Simulation summary

When calcium hafnium sulfide (CaHfS$_3$) (Pnma, No. 62) (wavelength: 248) is calculated with HSE06 with independent particles, at long wavelengths, the n(0) (HSE06, IPA) is 2.62 and the zero-frequency IPA birefringence from the HSE06 band structure is 0.057.